DFT results

compound, symmetry, system, method, cell parameter a [Å], b lattice parameter [Å], c-axis lattice parameter [Å], density ρ [g/cm^3], average nearest-neighbor distance [Å], shortest Co–neighbor distance in the first coordination shell [Å]
Co3CuAl4, P2/m, +2.4% uniaxial strain along [001], r2SCAN meta-GGA, 4.071, 2.773, 8.617, 6.016, 2.445, 2.417